| crystal | theory | remark | result |
|---|---|---|---|
| Fm-3m NaF(100) on Cmcm CaPtO3(011) | r2SCAN+rVV10 | - | W_sep 1.00 J/m2; minimum atom–atom distance between film and substrate 2.14 angstrom; interfacial dipole -2.31 eV |
| rhombohedral AlF3(01-12) on α-GaF3(01-12) | r2SCAN+rVV10 | - | W_sep 2.10 J/m2; minimum atom–atom distance between film and substrate 1.80 angstrom; interfacial dipole 0.38 eV |
| Pm-3m SrHg(110) on P4/mbm Ta3B2(110) | r2SCAN+rVV10 | - | W_sep 2.23 J/m2; minimum atom–atom distance between film and substrate 2.47 angstrom; contact potential across the interface -1.98 eV |
| H-phase Ti2AlN(0001) on tetragonal TeO2(110) | r2SCAN+rVV10 | this method failed a lab check: work of separation | W_sep 6.17 J/m2 |